DFT results

Task: estimate the DFT (r2SCAN) result for tetragonal NiPdAg (space group P4/nmm).
Answer: resistivity times mean free path along worst axis 12.6 ×10⁻¹⁶ Ω m² and spin polarisation of current 35 %

Q: What does DFT (r2SCAN) give for tetragonal Sc4Rh5Ga (space group P4/mmm)?
A: The resistivity times mean free path along worst axis is 45.3 ×10⁻¹⁶ Ω m².

Task: estimate the DFT (r2SCAN) result for orthorhombic BaMg2Cu (space group Cmcm).
Answer: resistivity times mean free path along worst axis 34.3 ×10⁻¹⁶ Ω m²

Q: What does DFT (r2SCAN) give for Th2CH2 (space group P-3m1)?
A: The resistivity times mean free path along worst axis is 25.2 ×10⁻¹⁶ Ω m².

Q: What does DFT (r2SCAN) give for orthorhombic Y8Mg (space group Fmmm)?
A: The resistivity times mean free path along worst axis is 43.7 ×10⁻¹⁶ Ω m² and the spin polarisation of current is 19 %.

Q: What does DFT (r2SCAN) give for Zr2VNi (space group P4/mmm)?
A: The resistivity times mean free path along worst axis is 17.6 ×10⁻¹⁶ Ω m².

Task: estimate the DFT (r2SCAN) result for tetragonal Rh4Zn3Ge (space group I4/mmm).
Answer: resistivity times mean free path along worst axis 13.3 ×10⁻¹⁶ Ω m²

Q: What does DFT (r2SCAN) give for Y3RhPt2Sn3 (space group P-62m)?
A: The resistivity times mean free path along worst axis is 36.6 ×10⁻¹⁶ Ω m².

Task: estimate the r²SCAN+rVV10 result for tetragonal Ba4Zn3 (space group I4/mmm).
Answer: resistivity times mean free path along worst axis 61.7 ×10⁻¹⁶ Ω m²

Task: estimate the r²SCAN+rVV10 result for orthorhombic SrLaPd (space group Cmcm).
Answer: resistivity times mean free path along worst axis 31.1 ×10⁻¹⁶ Ω m²

Task: estimate the DFT (r2SCAN) result for LaPt6Ge3Si (space group P-6m2).
Answer: resistivity times mean free path along worst axis 49.9 ×10⁻¹⁶ Ω m²

Task: estimate the DFT (r2SCAN) result for monoclinic La5Ga2Ge5 (space group C2/m).
Answer: resistivity times mean free path along worst axis 46.6 ×10⁻¹⁶ Ω m²

Q: What does DFT (r2SCAN) give for YIrPtSi2 (space group P4/nmm)?
A: The resistivity times mean free path along worst axis is 59.3 ×10⁻¹⁶ Ω m².

Q: What does DFT (r2SCAN) give for tetragonal Ba2Pd3InGa4 (space group P-4m2)?
A: The resistivity times mean free path along worst axis is 32.1 ×10⁻¹⁶ Ω m².

Q: What does DFT (r2SCAN) give for orthorhombic Ce2PtGa (space group Amm2)?
A: The resistivity times mean free path along worst axis is 31.8 ×10⁻¹⁶ Ω m².

Task: estimate the r²SCAN+rVV10 result for tetragonal Sr2SnSb2 (space group P4/mbm).
Answer: resistivity times mean free path along worst axis 26.6 ×10⁻¹⁶ Ω m²

Task: estimate the DFT (r2SCAN) result for Y5AuSn3 (space group P63/mcm).
Answer: resistivity times mean free path along worst axis 49.4 ×10⁻¹⁶ Ω m² and spin polarisation of current 24 %

Q: What does DFT (r2SCAN) give for BaSr2Au2 (space group P21/m)?
A: The resistivity times mean free path along worst axis is 40.0 ×10⁻¹⁶ Ω m².

Task: estimate the DFT (r2SCAN) result for tetragonal Ba2IrAuC (space group P4/mmm).
Answer: resistivity times mean free path along worst axis 36.3 ×10⁻¹⁶ Ω m²

Q: What does DFT (r2SCAN) give for tetragonal Y2CuZn (space group P4/mmm)?
A: The resistivity times mean free path along worst axis is 14.2 ×10⁻¹⁶ Ω m².

Q: What does DFT (r2SCAN) give for tetragonal Sr2Pt4AgZn3 (space group P-4m2)?
A: The resistivity times mean free path along worst axis is 30.9 ×10⁻¹⁶ Ω m².

Q: What does DFT (r2SCAN) give for LaPtP (space group P63/mmc)?
A: The resistivity times mean free path along worst axis is 57.2 ×10⁻¹⁶ Ω m².

Q: What does DFT (r2SCAN) give for rhombohedral Hf2Co3Ir (space group R-3m)?
A: The resistivity times mean free path along worst axis is 23.0 ×10⁻¹⁶ Ω m² and the spin polarisation of current is 30 %.

Task: estimate the DFT (r2SCAN) result for tetragonal Ti2RuZn (space group P4/mmm).
Answer: resistivity times mean free path along worst axis 26.5 ×10⁻¹⁶ Ω m²

Task: estimate the DFT (r2SCAN) result for CeZnGa (space group P63/mmc).
Answer: resistivity times mean free path along worst axis 125 ×10⁻¹⁶ Ω m²

Q: What does DFT (r2SCAN) give for tetragonal Pt7GaGe2 (space group I4/mmm)?
A: The resistivity times mean free path along worst axis is 18.1 ×10⁻¹⁶ Ω m².

Q: What does DFT (r2SCAN) give for rhombohedral LaNi4Ge2 (space group R-3m)?
A: The resistivity times mean free path along worst axis is 19.7 ×10⁻¹⁶ Ω m².

Q: What does DFT (r2SCAN) give for orthorhombic Ti3Pd2Si3 (space group Cmcm)?
A: The resistivity times mean free path along worst axis is 25.1 ×10⁻¹⁶ Ω m².

Q: What does DFT (r2SCAN) give for Ca3Ni2Zn9 (space group Immm)?
A: The resistivity times mean free path along worst axis is 19.6 ×10⁻¹⁶ Ω m².

Q: What does DFT (r2SCAN) give for monoclinic Ca2Mg3Ag2 (space group C2/m)?
A: The resistivity times mean free path along worst axis is 20.8 ×10⁻¹⁶ Ω m².

Q: What does DFT (r2SCAN) give for Rh2GaP (space group P21/c)?
A: The resistivity times mean free path along worst axis is 31.2 ×10⁻¹⁶ Ω m².

Q: What does r²SCAN+rVV10 give for trigonal Mn5Te8 (space group P-3m1)?
A: The resistivity times mean free path along worst axis is 36.0 ×10⁻¹⁶ Ω m² and the spin polarisation of current is 95 %.